Computed values

When CdPdAu$_6$ (space group I4/mmm, #139) (at 6 GPa) is calculated with PBEsol, the softest optical mode frequency at q = 0 (negative if unstable) is 61.30 cm-1. We ran r2SCAN on Au2GeSe3 (space group Imm2) and found that its softest optical mode frequency at q = 0 (negative if unstable) is -45.22 cm-1. When Ta$_3$AlC$_2$ MAX phase (+1% uniaxial strain along [1-100]) is calculated with PBEsol, the softest optical mode frequency at q = 0 (negative if unstable) is 49.66 cm-1. When RuCoPbO$_6$ (space group P312, #149) is calculated with HSEsol (remark: doubtful), the softest optical mode frequency at q = 0 (negative if unstable) is 116.7 cm-1. We ran rev-vdW-DF2 on Hf$_2$TiAl (space group P4/mmm, #123) and found that its softest optical mode frequency at q = 0 (negative if unstable) is 127.0 cm-1. When Na$_3$CuCl$_4$ (space group I$\bar{4}$2m, #121) is calculated with PBEsol, the softest optical mode frequency at q = 0 (negative if unstable) is 58.17 cm-1, the average electronic part of the relative permittivity is 2.595 and the directionally averaged long-wavelength refractive index is 1.611. When CaTi$_2$O$_5$ (space group Pmmn, #59) is calculated with r2SCAN, the softest optical mode frequency at q = 0 (negative if unstable) is 81.59 cm-1, the average lattice thermal conductivity at room temperature is 5.956 W m-1 K-1 and the lattice thermal conductivity (κ$_{xx}$ + κ$_{yy}$ + κ$_{zz}$)/3 at room temperature with one isotope per element is 5.996 W m-1 K-1. When BaSrInAsO6 (space group F-43m) is calculated with PBEsol, the softest optical mode frequency at q = 0 (negative if unstable) is -116.5 cm-1.